According to r2SCAN+rVV10, orthorhombic KPb2AcCl8 [Pmmm, No. 47] has an electron density of states mass of 0.51 m_e, an effective density of conduction states at 300 K of 9.2e+18 per cm³, a distance to the next conduction band of 1.23 eV, a hole mass of 1.7 m_e, a hole density of states mass of 2.3 m_e and an effective density of valence states at 300 K of 8.8e+19 per cm³.